{"compound": "TaSnCrO6", "space_group": "P-31c", "method": "r²SCAN+U", "absolute value of eQV_zz/h at the oxygen nucleus [MHz]": 4.24, "O NQR frequency ν_NQR (highest line) [MHz]": 1.13}